Calculated properties

Compound & Space group & Method & Result \\
\hline
MgSc3N & Pm-3m & r2SCAN & cell volume V (5 atoms) 91.87 Å³; volume per atom 18.37 Å³ \\
Na2Pb3ZrS6 & C2/m & r2SCAN & unit cell volume (Z = 2) 576.2 Å³; volume per atom 24.01 Å³ \\
orthorhombic Mn-Ir-Al compound Mn$_2$IrAl & Pnma & r2SCAN & unit cell volume 221.3 Å³; number of formula units Z 4 \\
tetragonal ordered ZnS$_{0.2}$Te$_{0.8}$ & I$\bar{4}$ & LDA & unit cell volume (20 atoms) 507.2 Å³ \\
CdGa2O4 & P-42m & TM & volume of the conventional unit cell 99.30 Å³; number of atoms in the cell 7 \\
trigonal Fe-Co-Pt compound FeCo$_3$Pt$_2$ & P3m1 & PBEsol & unit cell volume 149.1 Å³; number of formula units Z 2 \\
cubic tantalum(III) nitride & - & HSE06 & unit cell volume (8 atoms) 84.04 Å³ \\
cubic Rb$_3$Bi & - & LDA & unit cell volume 654.3 Å³; number of atoms in the cell 16 \\
monoclinic nickel lithium antimonide (Ni$_4$LiSb) & C2/m & LDA & volume of the unit cell (12 atoms) 138.9 Å³; volume per atom 11.58 Å³ \\
cubic francium cadmium chloride (FrCdCl$_3$) & Pm$\bar{3}$m & PET-MAD-S 1.6+D3(BJ) (machine-learned potential) & cell volume (Z = 1) 143.7 Å³ \\
monoclinic rubidium manganese palladium fluoride (Rb$_3$Mn$_2$Pd$_2$F$_{12}$) & Cm & r2SCAN+U & volume of the conventional unit cell (38 atoms) 589.8 Å³; volume per atom 15.52 Å³ \\
tetragonal rubidium thallium tantalum selenide (RbTl$_2$TaSe$_4$) & I$\bar{4}$2m & optB88-vdW & unit-cell volume (Z = 2) 531.5 Å³; volume per atom 33.22 Å³ \\
tetragonal ordered In$_{0.5}$Al$_{0.5}$Sb & I$\bar{4}$2d & HSE06 & unit cell volume (16 atoms) 511.7 Å³ \\
SiP2O7 & R-3 & r2SCAN & unit cell volume (hexagonal axes, Z = 3) 348.3 Å³ \\
trigonal Cd$_2$Al$_2$Se$_3$Te$_2$ & P$\bar{3}$m1 & r2SCAN+D3(BJ) & unit-cell volume 244.0 Å³; number of formula units Z 1 \\
tetragonal CsK$_2$OCl & P4/mmm & r2SCAN+rVV10 & cell volume V 150.4 Å³; number of atoms in the cell 5; volume per atom 30.09 Å³ \\
monoclinic PdPt$_2$AsTe & P2$_1$/m & SG4 & conventional cell volume 186.2 Å³; number of atoms in the cell 10; volume per atom 18.62 Å³ \\
triclinic C$_{14}$H$_{12}$N$_2$O$_4$ & P$\bar{1}$ & HSE06+D3 & cell volume (32 atoms) 302.4 Å³ \\
rhombohedral Al$_5$As$_2$Sb$_3$ & R3m & r2SCAN & volume of the conventional unit cell (hexagonal axes) 802.8 Å³; number of formula units Z 3 \\
triclinic LiGdHg$_{10}$Se$_4$S$_8$ & P1 & r2SCAN+rVV10 & conventional cell volume (Z = 1) 608.2 Å³; volume per atom 25.34 Å³ \\
triclinic SnB$_2$ZrS$_3$O$_3$ & P1 & MACE-MPA-0 (machine-learned potential) & unit cell volume (Z = 1) 169.1 Å³ \\
cubic Mg-Cu-Au-Al compound MgCuAuAl & F$\bar{4}$3m & r2SCAN & unit-cell volume 244.0 Å³; number of atoms in the cell 16; volume per atom 15.25 Å³ \\
monoclinic In$_2$Se$_2$S & Cc & r2SCAN+rVV10 & unit cell volume 562.8 Å³; number of atoms in the cell 20; volume per atom 28.14 Å³ \\
hexagonal Ni-Ru compound NiRu$_7$ & P$\bar{6}$m2 & PBEsol & cell volume V (Z = 1) 104.1 Å³ \\